{"formula": "CaLaZn2Si2", "sg": "#164", "xc": "r2SCAN", "volume-normalised absorption cross-section of a small spherical particle in water over 400–700 nm [μm²/μm³]": 14, "volume-normalised absorption cross-section of a small spherical particle in water over 700–1350 nm [μm²/μm³]": 4.0}
{"formula": "C16H12Br2CuN4", "sg": "#2", "xc": "r2SCAN+rVV10", "hole mass 11° off [110] [mₑ]": 38}
{"formula": "L10 FePd", "sg": "#123", "xc": "PBEsol", "current-weighted average electron MFP ⟨ℓ⟩ at 300 K [nm]": 71, "transport spin polarization P (majority minus minority) [%]": 88}
{"formula": "OsOCl3", "sg": "#136", "xc": "r2SCAN+rVV10", "atomization energy per atom with SOC [eV per atom]": 3.82}
{"formula": "HfNiGe2", "sg": "#31", "xc": "r2SCAN", "lattice parameter along the a axis [Å]": 3.881, "lattice parameter b [Å]": 6.069, "c-axis lattice parameter [Å]": 5.438, "density [g/cm3]": 9.916, "mean nearest-neighbour (NN) spacing [Å]": 2.465, "minimum interatomic distance [Å]": 2.384}
{"formula": "TiTaPdAu", "sg": "#99", "xc": "r2SCAN", "colour parameter L*": 81, "a*": -3, "colour coordinate b*": 8, "metric chroma C*ab": 9}
{"formula": "GaZr2Te4", "sg": "#12", "xc": "r2SCAN+rVV10", "remark": "metallic, and in good metals electrons carry most of the heat", "bulk modulus divided by modulus of rigidity": 1.43, "speed of sound (longitudinal) [km s⁻¹]": 3.06, "transverse sound velocity [km s⁻¹]": 1.84, "Debye velocity [km s⁻¹]": 2.04, "θD [K]": 194, "minimum lattice contribution to the thermal conductivity [W/mK]": 0.38}
{"formula": "Ca5As3F", "sg": "#140", "case": "electron carriers", "xc": "HSE06 + spin-orbit coupling", "maximum PF/τ at 300 K with a Seebeck coefficient of at least 100 μV/K in magnitude [×10¹⁰ W/(m K² s)]": 9.9}
{"formula": "ordered Hf0.5Zr0.5O2", "sg": "#14", "case": "interstitial lithium atom", "xc": "r2SCAN", "excess volume of the cell with one added Li atom over the pristine cell [Å³]": 5.4, "change in total magnetic moment of the cell on adding one Li atom [μ_B]": 0.00}
{"formula": "CsZn2(BO3)F2", "sg": "#155", "xc": "r2SCAN + spin-orbit coupling", "spin-splitting energy ΔE (VB) [meV]": 0.00, "SOC-induced conduction-band spin splitting [meV]": 0.00}
{"formula": "NbFe4Ru (100) surface", "sg": "#216", "case": "top layer Ru, then 2 Fe", "xc": "r2SCAN", "work function Φ [eV]": 4.54}
{"formula": "EuHg3", "sg": "#194", "xc": "r2SCAN", "Eu-site μ_spin magnitude (incl. SOC) [μ_B]": 6.84}
{"formula": "BaAgGaF6", "sg": "P312", "xc": "r2SCAN", "remark": "has imaginary modes", "maximum imaginary frequency in the phonon spectrum (given as negative) [cm-1]": -45, "phonon cutoff frequency [cm-1]": 530}
{"formula": "ZnIn2Se4 (100) on CaHI (001)", "xc": "r2SCAN+rVV10", "W_sep [J/m^2]": 0.163, "shortest interatomic distance across the interface [Å]": 3.81, "interface dipole potential step ΔV [eV]": 0.00265}
{"formula": "Al (100) on PtGe2 (101)", "xc": "r2SCAN+rVV10", "shortest interatomic distance across the interface [Å]": 2.52}
{"formula": "TaIr4Si", "sg": "P21/m", "case": "(203) surface", "xc": "r2SCAN", "specific surface energy [J/m^2]": 2.49}